| formula | symmetry | functional | result |
|---|---|---|---|
| SrMn4Be10As10 | #12 | r2SCAN | volume of the unit cell (Z = 2) 817.5 Å³ |
| In2Ga2BAs5 | #119 | PBEsol | volume of the unit cell (20 atoms) 453.5 Å³ |
| BaScNi4P4 | #123 | r2SCAN | volume of the unit cell 155.5 Å³; number of atoms in the cell 10 |
| In3GaSb4Se4 | #8 | LDA | volume of the unit cell 740.5 Å³; number of formula units Z 2 |
| ScPtP | Pnma | r2SCAN | volume of the unit cell 189.5 Å³; number of formula units Z 4 |
| Sc2Al3AgSe8 | #44 | PET-MAD-S 1.6 (machine-learned potential) | volume of the unit cell 650.4 Å³; number of atoms in the cell 28 |
| Ti4NbGe3 | #140 | PET-MAD-S 1.6 (machine-learned potential) | volume of the unit cell 517.8 Å³; number of formula units Z 4 |
| Sn2GeSe6 | #12 | PBE+D3(BJ) | volume of the unit cell (18 atoms) 437.8 Å³ |
| CaHe2HfF6 | #225 | r2SCAN | volume of the unit cell 616.7 Å³; number of formula units Z 4 |
| AgGaSeS | Cc | HSE06 | volume of the unit cell (16 atoms) 373.9 Å³ |
| Zn3Ga4Al3Ge3N13 | #4 | r2SCAN | volume of the unit cell 578.8 Å³; number of atoms in the cell 52 |
| Pd4Au5 | #12 | EAM (force field) | volume of the unit cell 287.3 Å³; number of atoms in the cell 18; volume per atom 15.96 Å³ |
| RbCoO2 | #122 | r2SCAN | volume of the unit cell (Z = 4) 253.9 Å³ |
| Sr2Au | #164 | PBEsol | volume of the unit cell 121.4 Å³; number of formula units Z 1; volume per atom 40.46 Å³ |
| TiNbSb | #107 | PBEsol | volume of the unit cell (Z = 2) 108.6 Å³ |
| RuIr | #123 | PBEsol | volume of the unit cell 27.35 Å³; number of atoms in the cell 2; volume per atom 13.68 Å³ |